Crystal; Symmetry; Functional; Result
monoclinic RuRh2Pt6; C2/m, no. 12; PET-OMAD-S (machine-learned potential); "cell volume V 260.1 Å³; number of formula units Z 2; volume per atom 14.45 Å³"
Cs2MgCl4; I4/mmm; LDA; conventional cell volume (Z = 2) 399.9 Å³
orthorhombic SrMg4Ag; Cmcm, no. 63; r2SCAN; "unit cell volume 629.8 Å³; number of atoms in the cell 24; volume per atom 26.24 Å³"
rhombohedral Sr3NiO4; R-3c, no. 167; r2SCAN+rVV10; "unit cell volume (hexagonal axes) 731.7 Å³; number of atoms in the cell 48; volume per atom 15.24 Å³"
cubic YMn4Pd3O12; Im-3, no. 204; PBE+U; "volume of the conventional unit cell 426.4 Å³; number of formula units Z 2; volume per atom 10.66 Å³"
trigonal Cd3SnS2Se2; P3m1, no. 156; RPBE; unit cell volume (8 atoms) 245.6 Å³
LiMn(CO3)2; P-1; r2SCAN+rVV10; "unit cell volume 90.80 Å³; number of atoms in the cell 10"
rhombohedral CuAl6; R-3, no. 148; r2SCAN; unit-cell volume (hexagonal axes, Z = 3) 319.5 Å³
monoclinic Ta4Mn5NbNi2; C2/m, no. 12; PET-OMat-S (machine-learned potential); "cell volume V 329.1 Å³; number of atoms in the cell 24"
tetragonal BaTiO3; P4mm, no. 99; SevenNet-l3i5 (machine-learned potential); "conventional cell volume 67.28 Å³; number of atoms in the cell 5; volume per atom 13.46 Å³"
WOF4; P-1; r2SCAN+D4; "volume of the conventional unit cell 172.9 Å³; number of atoms in the cell 12"
orthorhombic NiTe2; Pnnm, no. 58; r2SCAN+rVV10; "cell volume 134.5 Å³; number of atoms in the cell 6; volume per atom 22.41 Å³"